Simulation summary

Li2BiNbO6 in Amm2 was studied in PBE, where its cell volume V equals 307.5 Å³ and its number of atoms in the cell equals 20.
the barium gallium nitride Ba3Ga2N4 in No. 52 was studied in r²SCAN, where its cell volume V equals 655.6 Å³, its number of atoms in the cell equals 36 and its volume per atom equals 18.21 Å³.
bismuth sulfide in No. 166 was studied in vdW-DF-cx, where its cell volume V (hexagonal axes, 15 atoms) equals 384.9 Å³ and its volume per atom equals 25.66 Å³.
the potassium silver platinum fluoride KAgPtF6 in No. 149 was studied in LDA (remark: doubtful: it relaxed to a cell whose proportions differ from the given one's by over 8%), where its cell volume V (9 atoms) equals 142.0 Å³ and its volume per atom equals 15.78 Å³.
Within PET-OMAD-S (machine-learned potential), intermetallic Y2CdHg in No. 123 is found to have a cell volume V of 99.25 Å³ and a number of formula units Z of 1.
the lanthanum indium selenide LaInSe3 in No. 99 was studied in r2SCAN+rVV10, where its cell volume V (Z = 1) equals 129.2 Å³.
GaNb4Te8 in R3m was studied in r2SCAN+rVV10, where its cell volume V (hexagonal axes, 39 atoms) equals 1053 Å³.
Within r²SCAN, M'-yttrium tantalate is found to have a cell volume V (Z = 2) of 147.5 Å³.
Within PBEsol, the barium calcium zinc nitride BaCaZnN2 in No. 107 is found to have a cell volume V of 192.3 Å³, a number of formula units Z of 2 and a volume per atom of 19.23 Å³.
Within r²SCAN, intermetallic PtAg4Au7 in No. 2 is found to have a cell volume V (12 atoms) of 206.2 Å³.
AgSiP in No. 160 was studied in PBEsol, where its cell volume V (hexagonal axes) equals 180.8 Å³ and its number of atoms in the cell equals 9.
SnPb2STe2 in No. 139 was studied in MACE-MPA-0 (machine-learned potential), where its cell volume V equals 386.8 Å³ and its number of atoms in the cell equals 12.
the sodium lithium magnesium sulfide NaLiMgS2 in No. 156 was studied in r2SCANh, where its cell volume V equals 97.05 Å³, its number of atoms in the cell equals 5 and its volume per atom equals 19.41 Å³.
Ca3PClIBr in No. 47 was studied in PET-OMAD-S (machine-learned potential), where its cell volume V equals 200.5 Å³, its number of formula units Z equals 1 and its volume per atom equals 28.65 Å³.
intermetallic YbMn2Sn2 in No. 139 was studied in r²SCAN (remark: not the ground state; doubtful), where its cell volume V (Z = 2) equals 234.1 Å³ and its volume per atom equals 23.41 Å³.
Within PET-OMAD-S (machine-learned potential), InGaS2 in I222 is found to have a cell volume V of 352.2 Å³ and a number of atoms in the cell of 16.
Within r2SCAN+rVV10, Be4Si2CN4 in No. 119 is found to have a cell volume V (22 atoms) of 176.0 Å³.
lead titanate in No. 148 was studied in HSE06+D3, where its cell volume V (hexagonal axes) equals 442.2 Å³ and its number of atoms in the cell equals 30.
PtSSe in No. 156 was studied in rVV10, where its cell volume V equals 60.99 Å³ and its number of atoms in the cell equals 3.
Within SevenNet-l3i5 (machine-learned potential), GeSi2O6 in No. 5 is found to have a cell volume V of 245.7 Å³ and a number of atoms in the cell of 18.
Within r2SCAN+rVV10, Sn2BiAs in R-3m is found to have a cell volume V (hexagonal axes, 12 atoms) of 325.2 Å³ and a volume per atom of 27.10 Å³.
Bi3Cd2Ca2K4Sb in No. 42 was studied in r²SCAN, where its cell volume V equals 1730 Å³ and its number of formula units Z equals 4.
the calcium thallium nitride Ca7Tl3N2 in No. 65 was studied in r²SCAN, where its cell volume V (Z = 2) equals 587.8 Å³.
Within r²SCAN, the magnesium manganese copper hydride MgMnCu4H in No. 216 is found to have a cell volume V of 350.6 Å³ and a number of formula units Z of 4.